At the r2SCAN with HSE06 band edges level, the Ti(i) defect in ordered Hf0.5Ti0.5O2 (P2/c) (defect formation energy minimized over growth conditions) (remark: further charges may be stable) shows a charge-state +4 formation energy (E_F at the VB maximum) of -10.92 eV, a charge-state +3 formation energy (E_F at the VB maximum) of -7.67 eV, a charge-state +2 formation energy (E_F at the VB maximum) of -4.13 eV, a charge-state +1 formation energy (E_F at the VB maximum) of -0.36 eV and a charge-state 0 formation energy (E_F at the VB maximum) of 3.51 eV.
According to r2SCAN with HSE06 band edges, the Fe(Ta) defect in orthorhombic tantalum(V) nitride (8f (0, 0.13, 0.56), at equilibrium with the competing phases the host would decompose into) (remark: further charges may be stable) has a charge-state -3 formation energy (E_F at the VB maximum) of 8.44 eV.
According to r2SCAN with HSE06 band edges, the Sb(Se) defect in pyrite-type MgSe2 (defect formation energy minimized over growth conditions) has a charge-state -1 formation energy (E_F at the VB maximum) of 3.87 eV.
At the r2SCAN with HSE06 band edges level, Pm on Hg's site in HgBeSe2 (Pna21) (in the growth that favours it most) shows a charge-state +1 formation energy (E_F at the VB maximum) of 0.31 eV and a charge-state -1 formation energy (E_F at the VB maximum) of 3.90 eV.
According to r2SCAN with HSE06 band edges, the V(Ge) defect in TiGeO4 (P21/c) (defect formation energy minimized over growth conditions) (remark: further charges may be stable) has a charge-state +2 formation energy (E_F at the VB maximum) of 5.90 eV, a charge-state +1 formation energy (E_F at the VB maximum) of 5.54 eV, a charge-state 0 formation energy (E_F at the VB maximum) of 6.53 eV, a charge-state -1 formation energy (E_F at the VB maximum) of 7.48 eV, a charge-state -2 formation energy (E_F at the VB maximum) of 8.83 eV and a charge-state -4 formation energy (E_F at the VB maximum) of 10.37 eV.
According to r2SCAN+rVV10 with HSE06 band edges, the La(Ba) defect in CaAl2Si2-type BaMg2As2 (defect formation energy minimized over growth conditions) has a charge-state +1 formation energy (E_F at the VB maximum) of -1.26 eV and a charge-state 0 formation energy (E_F at the VB maximum) of 0.38 eV.
At the r2SCAN+rVV10 with HSE06 band edges level, the Ni(Mg) defect in ordered Mg0.5Cd0.5Te (Pmn21) (defect formation energy minimized over growth conditions) shows a charge-state +2 formation energy (E_F at the VB maximum) of 1.41 eV, a charge-state +1 formation energy (E_F at the VB maximum) of 0.78 eV, a charge-state 0 formation energy (E_F at the VB maximum) of 0.93 eV, a charge-state -1 formation energy (E_F at the VB maximum) of 2.45 eV and a charge-state -2 formation energy (E_F at the VB maximum) of 5.20 eV.
At the r2SCAN with HSE06 band edges level, the W(Ta) defect in TlTaS3 (Pnma) (defect formation energy minimized over growth conditions) shows a charge-state +1 formation energy (E_F at the VB maximum) of 0.37 eV, a charge-state 0 formation energy (E_F at the VB maximum) of 1.10 eV and a charge-state -1 formation energy (E_F at the VB maximum) of 2.14 eV.
At the r2SCAN with HSE06 band edges level, the Co(Al) defect in Al2(CN2)3 (R-3c) (atomic chemical potentials pinned by the products of host decomposition) shows a charge-state 0 formation energy (E_F at the VB maximum) of 0.78 eV, a charge-state -1 formation energy (E_F at the VB maximum) of 2.99 eV and a charge-state -2 formation energy (E_F at the VB maximum) of 7.16 eV.
At the r2SCAN+rVV10 with HSE06 band edges level, the In(Cd) defect in ordered Mg0.5Cd0.5Te0.75Se0.25 (C2) (defect formation energy minimized over growth conditions) (remark: further charges may be stable) shows a charge-state +1 formation energy (E_F at the VB maximum) of -1.08 eV and a charge-state -1 formation energy (E_F at the VB maximum) of 3.07 eV.
According to r2SCAN with HSE06 band edges, the N(Ge) defect in ordered Ge0.1875Si0.8125 (P1) (Wyckoff position 1a at (0, 0, 0), chemical potentials most favourable to the defect) has a charge-state +1 formation energy (E_F at the VB maximum) of 3.37 eV, a charge-state 0 formation energy (E_F at the VB maximum) of 3.45 eV and a charge-state -1 formation energy (E_F at the VB maximum) of 4.29 eV.
According to r2SCAN with HSE06 band edges, Ag vacancy in BaAg2S2 (P-3m1) (in the growth that favours it most) has a charge-state 0 formation energy (E_F at the VB maximum) of 1.20 eV and a charge-state -1 formation energy (E_F at the VB maximum) of 1.25 eV.
At the r2SCAN with HSE06 band edges level, the V(O) defect in Bi4O7 (P-1) (Wyckoff position 2i (0.29, 0.05, 0.44), chemical potentials set by the decomposition products) (remark: further charges may be stable; From another starting structure this defect rearranged the whole cell, so a lower form exists, its energies are upper limits, and its levels may be wrong) shows a charge-state 0 formation energy (E_F at the VB maximum) of 0.60 eV.
According to r2SCAN+rVV10 with HSE06 band edges, Te vacancy in Sc2GeTe4 (C2/m) (site 4i at 0.12 0 0.46, in the growth that favours it most) (remark: further charges may be stable) has a charge-state +2 formation energy (E_F at the VB maximum) of 1.69 eV and a charge-state 0 formation energy (E_F at the VB maximum) of 3.02 eV.
According to r2SCAN with HSE06 band edges, the H(i) defect in ordered Mg0.75Zn0.25O (P4/mmm) (defect formation energy minimized over growth conditions) (remark: further charges may be stable) has a charge-state +1 formation energy (E_F at the VB maximum) of -0.15 eV and a charge-state -1 formation energy (E_F at the VB maximum) of 7.38 eV.
According to r2SCAN with HSE06 band edges, the V(O) defect in magnesium tantalate (P42/mnm) (Wyckoff site 8j, x = 0.3, y = 0.3, z = 0.32, optimal growth conditions for forming the defect) (remark: further charges may be stable) has a charge-state +2 formation energy (E_F at the VB maximum) of -5.09 eV, a charge-state +1 formation energy (E_F at the VB maximum) of -1.49 eV and a charge-state 0 formation energy (E_F at the VB maximum) of 2.53 eV.
At the r2SCAN+rVV10 with HSE06 band edges level, the V(S) defect in SrLaAgSe2S (Cmcm) (defect formation energy minimized over growth conditions) (remark: further charges may be stable) shows a charge-state +2 formation energy (E_F at the VB maximum) of 1.34 eV, a charge-state +1 formation energy (E_F at the VB maximum) of 2.13 eV and a charge-state 0 formation energy (E_F at the VB maximum) of 2.91 eV.
According to r2SCAN+rVV10 with HSE06 band edges, the V(Te) defect in rhombohedral bismuth telluride (R-3m) (6c site (0, 0, 0.21), most favorable growth conditions for this defect) (remark: further charges may be stable) has a charge-state +2 formation energy (E_F at the VB maximum) of 0.31 eV, a charge-state +1 formation energy (E_F at the VB maximum) of 0.85 eV and a charge-state 0 formation energy (E_F at the VB maximum) of 1.21 eV.
According to r2SCAN with HSE06 band edges, the Na(Ca) defect in NaCaSiO3(OH) (P21) (defect formation energy minimized over growth conditions) (remark: further charges may be stable) has a charge-state 0 formation energy (E_F at the VB maximum) of 1.24 eV and a charge-state -1 formation energy (E_F at the VB maximum) of 3.04 eV.
At the r2SCAN with HSE06 band edges level, the H(i) defect in SrCa5O6 (C2/m) (defect formation energy minimized over growth conditions) shows a charge-state +1 formation energy (E_F at the VB maximum) of -1.12 eV and a charge-state -1 formation energy (E_F at the VB maximum) of 5.92 eV.
At the r2SCAN with HSE06 band edges level, O on As's site in Mg2Si2AsP3 (C2) (in the growth that favours it most) shows a charge-state +1 formation energy (E_F at the VB maximum) of 1.45 eV, a charge-state 0 formation energy (E_F at the VB maximum) of 2.43 eV and a charge-state -1 formation energy (E_F at the VB maximum) of 3.87 eV.
According to r2SCAN with HSE06 band edges, the Zr(Mg) defect in MgZrN2 (R-3m) (defect formation energy minimized over growth conditions) has a charge-state +2 formation energy (E_F at the VB maximum) of -3.72 eV, a charge-state +1 formation energy (E_F at the VB maximum) of -1.69 eV and a charge-state 0 formation energy (E_F at the VB maximum) of 0.35 eV.
According to r2SCAN with HSE06 band edges, interstitial H in MgPd2PtO6 (Cmmm) (in equilibrium with the phases into which the crystal would decompose) has a charge-state +1 formation energy (E_F at the VB maximum) of 0.95 eV and a charge-state 0 formation energy (E_F at the VB maximum) of 1.41 eV.
According to r2SCAN with HSE06 band edges, Hg on In's site in CuHg2InS4 (Pmn21) (in the growth that favours it most) has a charge-state +1 formation energy (E_F at the VB maximum) of 1.23 eV, a charge-state 0 formation energy (E_F at the VB maximum) of 0.90 eV and a charge-state -1 formation energy (E_F at the VB maximum) of 0.93 eV.